Ag3Al4 (space group I4mm) by r²SCAN → average Bader volume of Ag 19.2 Å3, average Bader volume of Al 14.3 Å3
Ce4Mo4Al7C3 (space group P-1) by r²SCAN → average Bader volume of Ce 20.7 Å3, average Bader volume of Mo 15.9 Å3, average Bader volume of Al 18.9 Å3, average Bader volume of C 10.6 Å3